Calculated properties

At the r2SCAN meta-GGA level, BaMg2Au2Ga2 (R-3m, No. 166) shows a 400–700 nm absorption cross section per volume of a sphere in water in the small-particle limit of 23 μm²/μm³ and a 700–1350 nm absorption cross section per volume of a sphere in water in the small-particle limit of 6.9 μm²/μm³.

According to r2SCAN meta-GGA, LuMnPO (Pmc21, No. 26) has a Néel temperature of 218 K, a mean-field ordering temperature of 431 K, an asymptotic Curie temperature of -675 K, a magnon band width of 43 meV, a highest magnon speed of 16 km/s and a velocity of the slowest spin waves of 8.8 km/s.

At the r2SCAN+rVV10 level, PdGeTe4 (P2/m) shows a calculated bandgap of 0.00 eV.

According to r2SCAN meta-GGA, SrGaO(BO3) (Pbam, No. 55) has a 4s-projected electron count per Ga site in the occupied bands of 0.5, a centre of gravity of the occupied Ga 4s states with respect to the top of the valence band of -5.53 eV, a 4p-projected electron count per Ga site in the occupied bands of 0.8, a centre of gravity of the occupied Ga 4p states with respect to the top of the valence band of -3.30 eV, a 2p-projected electron count per B site in the occupied bands of 1.0 and a centre of gravity of the occupied B 2p states with respect to the top of the valence band of -3.69 eV.

According to SevenNet-0 (machine-learned potential), LiFe2IO6 (R3, No. 146) (at the lattice parameters of LiNi2IO6) (remark: without LO-TO splitting) has a highest phonon wavenumber at q = 0 (without LO–TO splitting) of 639 1/cm.

At the r2SCAN+rVV10 level, tetragonal MgF2(110) on orthorhombic PtO2(110) shows a work of separation W_sep of 2.09 J m-2, a shortest nearest-neighbor distance across the interface of 2.00 Å and an interface dipole Δ of -0.70 eV.

According to r2SCAN meta-GGA, W4Ir5Ga (P4/mmm) has an ε″ (interband, 0.5 eV) of 31, an ε″ (interband, 0.75 eV) of 29, an ε″ (interband, 1 eV) of 28, an ε″ (interband, 1.25 eV) of 27, an ε″ (interband, 1.5 eV) of 29 and an ε″ (interband, 2 eV) of 29.

At the r2SCAN+rVV10 level, CsSrSbSe4 (P21/m) shows a calculated bandgap of 1.64 eV.